Within the Boltzmann equation for a metal (r2SCAN, scaled by Ziman's formula, with PBEsol's spin-orbit correction), hexagonal Zr4B2BiS (space group P-6m2) (spin-orbit: if heavy) is found to have a phonon contribution to the resistivity at 77 K from Ziman's formula with the r2SCAN functional and any spin-orbit coupling (SOC) correction of 4.47 μΩ cm.